{"formula": "Sc10B2Cl15", "sg": "P-1", "xc": "r2SCAN meta-GGA", "volume [Å³/atom]": 21}
{"formula": "tetragonal FrAuBr3", "sg": "I4/mmm", "xc": "r2SCAN+rVV10", "Au–Br nearest-neighbor distance [Å]": 2.44, "Fr–Br nearest-neighbor distance [Å]": 3.88}
{"formula": "orthorhombic LaScHfO5", "sg": "Pnma", "xc": "r2SCAN meta-GGA", "net magnetization [Bohr magnetons per atom]": 0.0}
{"formula": "rhombohedral LaH2Br", "sg": "R-3m", "xc": "r2SCAN+rVV10", "splitting of the top two valence bands [eV]": 1.07}